Within r2SCAN+rVV10, SnTaS2 in R-3m is found to have a cell volume (hexagonal axes) of 502.6 Å³ and a number of atoms in the cell of 24. Within r2SCAN+D4, AtO₃H in P2₁2₁2₁, no. 19 is found to have a cell volume of 219.6 Å³ and a number of atoms in the cell of 20. Within r²SCAN, trigonal BaSi2 in P-3m1 is found to have a cell volume of 76.62 Å³ and a number of formula units Z of 1. KLiTe2 in P63/mmc was studied in PBE+D3(BJ), where its cell volume (8 atoms) equals 266.9 Å³ and its volume per atom equals 33.37 Å³. Within r²SCAN, CuAuSb₂ in Amm2, no. 38 is found to have a cell volume (Z = 2) of 185.9 Å³. MoTiCN in Pm was studied in r²SCAN, where its cell volume (8 atoms) equals 80.62 Å³. Within SevenNet-l3i5 (machine-learned potential), Pt₃Ga₂Sn₂ in Cm, no. 8 is found to have a cell volume of 274.3 Å³ and a number of formula units Z of 2. Within r2SCAN+U, Tl2MnSnF6 in R-3 is found to have a cell volume (hexagonal axes) of 522.3 Å³ and a number of atoms in the cell of 30.